compound; space group; functional; remark; result; measured
monoclinic AsSe2; C2/m, No. 12; hybrid DFT (HSE06); -; "ε_∞ 15.2; refraction index 3.89; n_max − n_min 1.801; R (below E_g) 0.350; electronic dipole polarizability 14.7 Å³ per formula unit"; -
hexagonal Ho(OH)3; -; hybrid DFT (HSE06); -; "ε_∞ 3.03; refraction index 1.74; n_max − n_min 0.048; R (below E_g) 0.073; electronic dipole polarizability 5.67 Å³ per formula unit"; -
rhombohedral NaNiAsO4; R-3, No. 148; r2SCAN+U and HSE06; -; "ε_∞ 2.81; ionic part of the relative permittivity 6.74; refraction index 1.68; n_max − n_min 0.093; R (below E_g) 0.064; electronic dipole polarizability 8.42 Å³ per formula unit"; -
monoclinic Ca2RhF8; C2/m, No. 12; hybrid DFT (HSE06); -; "ε_∞ 2.45; refraction index 1.56; n_max − n_min 0.074; R (below E_g) 0.048; electronic dipole polarizability 11.5 Å³ per formula unit"; -
orthorhombic SbO2; Pnna, No. 52; DFT (r2SCAN); has imaginary modes; "ε_∞ 4.77; refraction index 2.19; n_max − n_min 0.126; R (below E_g) 0.138; electronic dipole polarizability 5.26 Å³ per formula unit; maximum polar LO phonon wavenumber 811 cm^-1"; SbO2 (phase not stated): refractive index 2 (at 589 nm, 298 K)
orthorhombic SeS; Fddd, No. 70; hybrid DFT (HSE06); -; "ε_∞ 3.92; refraction index 1.98; n_max − n_min 0.463; R (below E_g) 0.108; electronic dipole polarizability 8.35 Å³ per formula unit"; -
marcasite-type RuTe2; -; hybrid DFT (HSE06); -; "ε_∞ 14.9; refraction index 3.86; n_max − n_min 0.442; R (below E_g) 0.347; electronic dipole polarizability 13.6 Å³ per formula unit"; -
CsGdMnSe3; Cmcm; r2SCAN+rVV10 and HSE06; -; "ε_∞ 4.92; ionic part of the relative permittivity 4.86; refraction index 2.22; n_max − n_min 0.320; R (below E_g) 0.143; electronic dipole polarizability 24.9 Å³ per formula unit"; -
trigonal Sc4In2O9; P-3c1, No. 165; hybrid DFT (HSE06); -; "ε_∞ 4.03; refraction index 2.01; n_max − n_min 0.056; R (below E_g) 0.112; electronic dipole polarizability 21.7 Å³ per formula unit"; -
tetragonal AgAlGeO4; I-4, No. 82; hybrid DFT (HSE06); -; "ε_∞ 2.89; refraction index 1.70; n_max − n_min 0.002; R (below E_g) 0.067; electronic dipole polarizability 9.22 Å³ per formula unit"; -
monoclinic Ag2AuAlF6; C2/m, No. 12; DFT (r2SCAN); -; "ε_∞ 3.61; ionic part of the relative permittivity 3.56; refraction index 1.90; n_max − n_min 0.361; R (below E_g) 0.096; electronic dipole polarizability 15.0 Å³ per formula unit"; -
triclinic SrCuO2(O2); P-1, No. 2; r2SCAN and HSE06; -; "ε_∞ 4.30; ionic part of the relative permittivity 4.23; refraction index 2.07; n_max − n_min 0.611; R (below E_g) 0.122; electronic dipole polarizability 9.93 Å³ per formula unit"; -